Simulation summary

We ran r2SCAN+rVV10 on Ni2Li2KN2 (#65) and found that its net spin moment is 0.00 Bohr magnetons per atom.